Simulation summary

KTlZrTe3 (P21/m)
functional: r2SCAN+rVV10
energy above the convex hull: 0.0 meV/atom
atomization energy per atom: 3.77 eV/atom
ρ: 5.88 g cm⁻³
formation energy with SOC: -0.946 eV/atom

TbHSe (P-6m2, no. 187)
functional: r2SCAN
remark: 4f levels left out
energy above the convex hull: 0.0 meV/atom
ρ: 7.89 g cm⁻³

Fe₆Ba₂O₁₁ (Pnnm, no. 58)
functional: r2SCAN+U
energy above the convex hull: 10 meV/atom
ρ: 4.88 g cm⁻³

Mo₃FeS₄ (P-1, no. 2)
functional: r2SCAN
energy above the convex hull: 23 meV/atom
atomization energy per atom: 4.88 eV/atom
ρ: 5.77 g cm⁻³

HgMg₄S₅ (R3m, no. 160)
functional: r2SCAN
energy above the convex hull: 38 meV/atom
atomization energy per atom: 3.56 eV/atom
ρ: 3.26 g cm⁻³
formation energy with SOC: -1.355 eV/atom

C₁₁H₉ClN₄O₄ (P-1, no. 2)
functional: r2SCAN+rVV10
energy above the convex hull: 339 meV/atom
atomization energy per atom: 4.97 eV/atom
ρ: 1.69 g cm⁻³

SmPS₄ (I4₁/acd, no. 142)
functional: r2SCAN
remark: 4f levels left out
energy above the convex hull: 0.0 meV/atom
ρ: 3.61 g cm⁻³

CuBaH₃ (Cmc2₁, no. 36)
functional: r2SCAN
energy above the convex hull: 0.0 meV/atom
atomization energy per atom: 3.02 eV/atom
ρ: 4.77 g cm⁻³

CaAsSe₃ (P2₁/c, no. 14)
functional: r2SCAN+rVV10
energy above the convex hull: 69 meV/atom
atomization energy per atom: 3.61 eV/atom
ρ: 4.52 g cm⁻³

Zr₂ON₂ (P1, no. 1)
functional: r2SCAN
energy above the convex hull: 0.0 meV/atom
atomization energy per atom: 7.16 eV/atom
ρ: 5.76 g cm⁻³

V₁₂RaS₁₆ (Cm, no. 8)
functional: r2SCAN
energy above the convex hull: 0.0 meV/atom
atomization energy per atom: 4.99 eV/atom
ρ: 4.25 g cm⁻³
formation energy with SOC: -1.374 eV/atom

N₂H₅BF₄ (C2/c, no. 15)
functional: r2SCAN+rVV10
energy above the convex hull: 115 meV/atom
atomization energy per atom: 4.12 eV/atom
ρ: 2.07 g cm⁻³

FeMnTl₂Cl₆ (C2/m, no. 12)
functional: r2SCAN+U+rVV10
energy above the convex hull: 16 meV/atom
ρ: 5.03 g cm⁻³
formation energy with SOC: -1.300 eV/atom

RbAgZrSeS2 (P21/m)
functional: r2SCAN+rVV10
energy above the convex hull: 0.0 meV/atom
atomization energy per atom: 4.51 eV/atom
ρ: 4.75 g cm⁻³

Ni₂CuK₃F₉ (C2/m, no. 12)
functional: r2SCAN+U
energy above the convex hull: 7 meV/atom
ρ: 4.00 g cm⁻³

PuScFrSe₅ (Cmcm, no. 63)
functional: r2SCAN+rVV10
energy above the convex hull: 0.0 meV/atom
ρ: 6.46 g cm⁻³
formation energy with SOC: -1.581 eV/atom